Simulation summary

Compound  Space group  Case  Theory  Remark  Result
tetragonal NbAs(101) on a trigonal BaZnO₂(101̄0) substrate  -  -  r²SCAN+rVV10  this method failed a lab check: work of separation  work of separation 2.08 J/m²
Fe₃Zn  #65  -  DFT (r2SCAN)  -  absorption of a small sphere in water (400 to 700 nm) 15 μm²/μm³; absorption of a small sphere in water (700 to 1350 nm) 4.3 μm²/μm³
Ac4SbBr5  C2/m  -  r²SCAN+rVV10  -  mean Bader charge (Ac) 1.55 e; mean Bader charge (Sb) -2.04 e; mean Bader charge (Br) -0.83 e
Nb₀.₂₆₇Ta₀.₇₃₃N  #187  substitutionally disordered alloy  DFT (r2SCAN)  -  mixing energy -2.2 meV/atom; interaction parameter -0.023 eV per shared site; density 13.19 g/cm³; volume above Vegard's law 0.0 %
Fe₄LuSi₂  #58  double counting: fixed, bands: r2scan, kelvin: 600  r²SCAN+DMFT at 600 K with a fixed double counting, paramagnetic  -  paramagnet's gap by DMFT 0.0 eV; paramagnet's largest lasting local moment along one axis by DMFT 1.08 μB; largest instantaneous local moment along one axis by DMFT 2.01 μB
thallium gallium ditelluride (TlGaTe₂)  #140  (110) facet  r²SCAN+rVV10  -  surface ionization energy 4.50 eV
O₄SrTi₃  #4  -  r²SCAN+U  -  largest atomic moment 0.88 μB; magnetisation 0.00 T
K₃La₂NpS₆  #12  -  hybrid DFT (HSE06)  -  computed least direct gap 2.12 eV
Co₃LaO₆  #12  temperature: 300 K  r²SCAN+U  -  median speed (heat carriers along the worst direction) 3.0 km/s; median lifetime (heat carriers along the worst direction) 22 ps
tricalcium tungstate (Ca₃WO₆)  #148  W-on-Ca antisite defect  r²SCAN with HSE06 band edges  further charges may be stable  unpaired electrons (charge +4) 0.00; unpaired electrons (charge +3) 1; unpaired electrons (charge +2) 2; unpaired electrons (charge +1) 3; unpaired electrons (charge 0) 2; unpaired electrons (charge -2) 0.00
BiPd₅Sn  #123  -  DFT (r2SCAN)  -  permittivity at 633 nm (ε1) -8.8; permittivity at 633 nm (ε2) 20
GeRh₄Sn₃Sr₂  #115  -  DFT (r2SCAN)  -  mean Bader basin volume (Sr) 18.5 Å³; mean Bader basin volume (Rh) 23.0 Å³; mean Bader basin volume (Sn) 21.8 Å³; mean Bader basin volume (Ge) 19.4 Å³